Calculated properties

When SrTiAs2O8 in P-3, trigonal is calculated with r2SCAN, the E_f is -2.2 eV/atom.
When SrLaAgTe3 in Pnma is calculated with r2SCAN+rVV10, the E_f is -1.5 eV/atom.
When Sn2CdBeSb2As2 in Fmm2, orthorhombic is calculated with HSE06, the E_f is -0.1 eV/atom.
We ran TM on La2Ir4GeSn3 in P-4m2, tetragonal (remark: doubtful: it includes the strain energy of another functional's geometry) and found that its E_f is -0.6 eV/atom.